SnGeSeTe (Cm)
functional: DFT (PBEsol)
volume of the conventional unit cell: 210.9 Å³
number of formula units Z: 2

MgCuAl2 (Cmcm, #63)
functional: r2SCAN meta-GGA
volume of the conventional unit cell: 258.8 Å³
number of formula units Z: 4

rhombohedral LaAlO3
functional: r2SCAN meta-GGA
volume of the conventional unit cell (hexagonal axes): 327.1 Å³
number of atoms in the cell: 30

Nb2PN (P6_3/mmc, #194)
functional: r2SCAN meta-GGA
volume of the conventional unit cell: 107.8 Å³
number of atoms in the cell: 8

chalcopyrite CuAlTe2
functional: B3LYP
volume of the conventional unit cell: 464.5 Å³
number of formula units Z: 4

Li4CaSeI4 (P3m1, #156)
functional: r2SCAN meta-GGA
volume of the conventional unit cell (Z = 1): 311.1 Å³

TaNbO5 (P2_1/m, #11)
functional: CHGNet 0.3.0 (machine-learned potential)
volume of the conventional unit cell: 199.8 Å³
number of atoms in the cell: 14

ordered Mn2Ga0.5In0.5 (Cmmm, #65)
functional: DFT (PBEsol)
volume of the conventional unit cell: 150.3 Å³
number of atoms in the cell: 12